Formula, Space group, Functional, Plasma energy ħω_p [eV], Root-mean-square Fermi velocity [×10⁵ m/s], ρ0 × λ [×10⁻¹⁶ Ω m²], Lowest plasma frequency ωp [eV], Largest principal value of ωp [eV], Product of resistivity and electron mean free path along the most favourable axis [×10⁻¹⁶ Ω m²]
Pd5InSn, "P4/mmm, tetragonal", r2SCAN meta-GGA, 5.27, 8.49, 15.7, 5.07, 5.64, 13.9